| Crystal | Symmetry | System | Functional | Remark | Result |
|---|---|---|---|---|---|
| Ca₂ScPt₄Si₃ | C222, No. 21 | - | DFT-PBEsol | - | D(E) averaged from about 0.4 eV below to about 0.4 eV above E_F 0.549 states/eV per atom |
| Ti₅Pb₃ | P6₃/mcm, No. 193 | - | DFT-r2SCAN | - | D(E) averaged from about 0.4 eV below to about 0.4 eV above E_F 0.949 states/eV per atom |
| ZrCu₃ | C2/m, No. 12 | - | DFT-PBEsol | - | D(E) averaged from about 0.4 eV below to about 0.4 eV above E_F 0.873 states/eV per atom |
| V₃WMo₄ | P4/mmm, No. 123 | neutral vanadium vacancy defect (site 2 of 3), 32-atom cell | HSE03 | - | D(E) averaged from about 0.4 eV below to about 0.4 eV above E_F 0.635 states/eV per atom |
| ordered PtS₀.₂₅Se₁.₇₅ | P3m1, No. 156 | Br replacing Se (site 1 of 7), 1 in 21 | HSE06+D3(BJ) | doubtful: it relaxed to a cell whose proportions differ from the given one's by over 8% | D(E) averaged from about 0.4 eV below to about 0.4 eV above E_F 0.216 states/eV per atom |
| Pd4Au3 | C2/m | - | DFT-PBEsol | - | D(E) averaged from about 0.4 eV below to about 0.4 eV above E_F 1.123 states/eV per atom |
| FeRh₆Pt | P4/mmm, No. 123 | Au replacing Fe, 1 in 4 | DFT-r2SCAN | - | D(E) averaged from about 0.4 eV below to about 0.4 eV above E_F 1.256 states/eV per atom; spin polarization near E_F 2.38 %; net spin magnetization integrated over the cell 4.999 Bohr magnetons; max. atomic spin moment m_s 3.409 Bohr magnetons |
| WPt6Ni | P4/mmm | neutral Ni vacancy, 32-atom cell | HISS | - | D(E) averaged from about 0.4 eV below to about 0.4 eV above E_F 0.379 states/eV per atom; spin polarization near E_F -22.78 %; max. atomic spin moment m_s 0.996 Bohr magnetons |